Computed values

Al1 As1 In1 Sb1 in R3m (strained +6.75% in shear between [0001] and [11-20]) was studied in DFT-PBEsol, where its total energy per atom referenced to zero strain equals 9.453 meV/atom and its shear stress equals 1.570 GPa.
Within MACE-MPA-0 (machine-learned potential), δ3-molybdenum mononitride (-3% uniaxial strain parallel to [0001]) is found to have a total energy per atom referenced to zero strain of 16.29 meV/atom and a uniaxial stress σ (positive in tension) of -16.51 GPa.
Al1 N4 Sc3 in Pm ((010)-plane biaxial strain: -3%) was studied in SevenNet-l3i5 (machine-learned potential) (remark: doubtful), where its total energy per atom referenced to zero strain equals 9.845 meV/atom and its average in-plane stress (σxx + σyy)/2 (tensile > 0) equals -4.453 GPa.
Within DFT-r2SCAN, Ge3 Si1 in P-4m2 (+3% equibiaxial strain in (001), other strain components zero) is found to have a total energy per atom referenced to zero strain of 21.43 meV/atom and an average in-plane stress (σxx + σyy)/2 (tensile > 0) of 4.953 GPa.
magnesium peroxide in R-3m (strained +3.6% in shear between [1-100] and [0001]) was studied in DFT-PBEsol, where its total energy per atom referenced to zero strain equals 2.291 meV/atom and its shear stress equals 2.052 GPa.
LaTaO4 in P2/c (+0.5% uniaxial strain along [001]) was studied in PET-OMat-S (machine-learned potential), where its total energy per atom referenced to zero strain equals 0.175 meV/atom and its uniaxial stress σ (positive in tension) equals 0.831 GPa.
Within EAM (force field), Ag6 Au1 Pd1 in P4/mmm ((001)-plane biaxial strain: -2.4%) is found to have a total energy per atom referenced to zero strain of 6.583 meV/atom and an average in-plane stress (σxx + σyy)/2 (tensile > 0) of -2.853 GPa.
hexagonal diamond Si in P63/mmc (+0.75% shear strain between [1-100] and [11-20]) was studied in WC, where its total energy per atom referenced to zero strain equals 0.232 meV/atom and its shear stress equals 0.484 GPa.
lithium nitrate in R-3c (+2.4% equibiaxial strain in (0001), other strain components zero) was studied in DFT-PBEsol, where its total energy per atom referenced to zero strain equals 3.025 meV/atom and its average in-plane stress (σxx + σyy)/2 (tensile > 0) equals 2.789 GPa.
Within DFT-PBE, Au1 Ge1 La1 in P63mc ((0001)-plane biaxial strain: +0.75%) is found to have a total energy per atom referenced to zero strain of 1.359 meV/atom and an average in-plane stress (σxx + σyy)/2 (tensile > 0) of 1.209 GPa.
nitratine (sodium nitrate) ((0001)-plane biaxial strain: -0.75%) was studied in PBE+D3(BJ), where its total energy per atom referenced to zero strain equals 0.292 meV/atom and its average in-plane stress (σxx + σyy)/2 (tensile > 0) equals -0.506 GPa.
Within PET-OMat-S (machine-learned potential), K1 Li1 N2 Sn1 in P-4m2 (+1% equibiaxial strain in (100), other strain components zero) is found to have a total energy per atom referenced to zero strain of 1.326 meV/atom and an average in-plane stress (σxx + σyy)/2 (tensile > 0) of 1.177 GPa.
C5 Si4 Sn1 in P3m1 ((0001)-plane biaxial strain: +0.75%) was studied in SevenNet-l3i5 (machine-learned potential), where its total energy per atom referenced to zero strain equals 1.930 meV/atom and its average in-plane stress (σxx + σyy)/2 (tensile > 0) equals 3.517 GPa.
body-centered tetragonal indium (+1.5% equibiaxial strain in (110), other strain components zero) was studied in DFT-r2SCAN (remark: doubtful), where its total energy per atom referenced to zero strain equals 3.305 meV/atom.
Within DFT-r2SCAN, BaSrHfZrO6 in Pmmm (+1% uniaxial strain along [001]) is found to have a total energy per atom referenced to zero strain of 1.089 meV/atom and a uniaxial stress σ (positive in tension) of 2.420 GPa.
Within CHGNet 0.3.0 (machine-learned potential), cuprous chromite in C2/m ((001)-plane biaxial strain: +1%) (remark: doubtful) is found to have a total energy per atom referenced to zero strain of 0.962 meV/atom and an average in-plane stress (σxx + σyy)/2 (tensile > 0) of 1.305 GPa.
TaVO5 in P21/m (-1.2% biaxial strain in the (001) plane) was studied in PET-MAD-S 1.6 (machine-learned potential), where its total energy per atom referenced to zero strain equals 2.434 meV/atom and its average in-plane stress (σxx + σyy)/2 (tensile > 0) equals -2.581 GPa.
NaZnSb in P4/nmm (+2% biaxial strain in the (001) plane) was studied in PET-OMAD-S (machine-learned potential), where its total energy per atom referenced to zero strain equals 4.017 meV/atom and its average in-plane stress (σxx + σyy)/2 (tensile > 0) equals 1.300 GPa.
Within SevenNet-0 (machine-learned potential), Hf1 Si4 Ti1 W2 in Pm ((001)-plane biaxial strain: -1%) is found to have a total energy per atom referenced to zero strain of 1.095 meV/atom and an average in-plane stress (σxx + σyy)/2 (tensile > 0) of -1.213 GPa.
Within PET-OMAD-S+D3(BJ) (machine-learned potential), GeSiC2 in R3m (+1% biaxial strain in the (0001) plane) is found to have a total energy per atom referenced to zero strain of 3.721 meV/atom and an average in-plane stress (σxx + σyy)/2 (tensile > 0) of 5.107 GPa.
Within GFN1-xTB (tight binding), Ge1 Sn1 in Pm (strained +3.38% in shear between [010] and [001]) is found to have a total energy per atom referenced to zero strain of 2.291 meV/atom and a shear stress of 0.729 GPa.
Al1 B1 N2 in P3m1 ((10-10)-plane biaxial strain: -2.4%) was studied in DFT-PBE, where its total energy per atom referenced to zero strain equals 15.82 meV/atom and its average in-plane stress (σxx + σyy)/2 (tensile > 0) equals -11.79 GPa.
Al2 Ga1 N3 in I4/mmm (-2.25% equibiaxial strain in (100), other strain components zero) was studied in CHGNet 0.3.0 (machine-learned potential), where its total energy per atom referenced to zero strain equals 16.07 meV/atom and its average in-plane stress (σxx + σyy)/2 (tensile > 0) equals -12.76 GPa.
Within CHGNet 0.3.0 (machine-learned potential), As1 In2 P1 in Cm (+1.6% equibiaxial strain in (001), other strain components zero) is found to have a total energy per atom referenced to zero strain of 3.960 meV/atom and an average in-plane stress (σxx + σyy)/2 (tensile > 0) of 1.351 GPa.